r²SCAN run on triclinic Na6Nb3SbO4(PO4)6 (space group P1) finished: E_form = -2.5 eV per atom
PET-OMat-S (machine-learned potential) run on W3Cu (space group Pm-3m) finished: E_form = 0.3 eV per atom
r²SCAN run on CoMoN2 (space group R3m) finished: E_form = -0.3 eV per atom
r²SCAN+D4 run on Ti2Te3 (space group R3m) finished: E_form = -0.8 eV per atom
r²SCAN+rVV10 run on rhombohedral Ca3AsP (space group R-3) finished: E_form = -1.3 eV per atom
rev-vdW-DF2 run on monoclinic PSCl (space group Cc) finished: E_form = -0.4 eV per atom
GGA-PBE run on half-Heusler ZrNiGe finished: E_form = -0.8 eV per atom
r²SCAN run on monoclinic LiAlBr4 (space group P21/m) finished: E_form = -1.5 eV per atom
r²SCAN+rVV10 run on LiHgAs (space group F-43m) finished: E_form = -0.4 eV per atom
r²SCANh run on tetragonal RbLiZnCl4 (space group I-4) finished: E_form = -1.9 eV per atom
r²SCAN run on rhombohedral ScTcC2 (space group R-3m) finished: E_form = -0.2 eV per atom
r²SCAN+rVV10 run on rhombohedral Rb2LuInF6 (space group R-3) finished: E_form = -3.3 eV per atom
r²SCAN run on tetragonal Na2PdH5 (space group P4/mmm) finished: E_form = -0.3 eV per atom
HSE run on rhombohedral BaTiO3 (space group R3m) finished: E_form = -3.2 eV per atom [observed: BaTiO3 (P4mm): formation enthalpy -1659.8 kJ/mol (298 K)]
r²SCAN run on tetragonal ScCo4P2 (space group P42/mnm) finished: E_form = -0.7 eV per atom
HSE run on orthorhombic SrLa4ON4 (space group Immm) finished: E_form = -1.6 eV per atom
GGA-PBEsol run on tetragonal HfSiTe (space group P4/nmm) finished: E_form = -0.8 eV per atom
r²SCAN run on orthorhombic NaAu (space group Cmcm) finished: E_form = -0.3 eV per atom
r²SCAN run on orthorhombic PmPd2Cu3 (space group Imm2) finished: E_form = -0.4 eV per atom
AM05 run on orthorhombic ordered Sn0.5Si0.5O2 (space group Pnc2) finished: E_form = -2.0 eV per atom
r²SCAN run on trigonal TlPbBO3 (space group P3) finished: E_form = -1.7 eV per atom
GGA-PBE run on wurtzite BaO finished: E_form = -2.5 eV per atom [observed: BaO (NaCl type, Fm-3m): formation enthalpy -553.5 kJ/mol, or -2.868 eV/atom (298 K)]
r²SCAN+rVV10 run on trigonal KRe2N5 (space group P31m), spin polarisation off finished: E_form = -0.1 eV per atom
r²SCAN+U run on MnSiO3 clinopyroxene finished: E_form = -2.7 eV per atom [observed: MnSiO3 (rhodonite, P-1): formation enthalpy -1320.9 kJ/mol (298.15 K)]